First-principles data

1. (100) tetragonal H4 K2 Pt1 surface [P4_2/mnm, #136], 5.6 Å film: HSE06 hybrid DFT E_vac − E_CBM 1.2 eV
2. (001) monoclinic Ag2 Ge1 Hg1 Se2 Te2 surface [C2, #5], top layer a half-occupied layer of Hg, then Te, from the bulk band edges: r²SCAN+rVV10 E_vac − E_CBM 4.8 eV